r²SCAN run on LaBiO3 in P21/c finished: mass density = 7.62 g/cm³, decomposition energy (negative if stable) = 71 meV atom⁻¹, E_coh = 5.41 eV atom⁻¹
r2SCAN+rVV10 run on BiHgO2Br in C2/c finished: mass density = 8.46 g/cm³, decomposition energy (negative if stable) = 22 meV atom⁻¹, E_coh = 3.03 eV atom⁻¹